{"compound": "vanadium pentoxide", "space_group": "P4mm, no. 99", "method": "HSE06", "unit cell volume [Å³]": 196.7, "number of atoms in the cell": 14, "volume per atom [Å³]": 14.05}
{"compound": "dihafnium nitride", "space_group": "R-3m, no. 166", "method": "OFR2", "unit cell volume (hexagonal axes, 9 atoms) [Å³]": 136.8}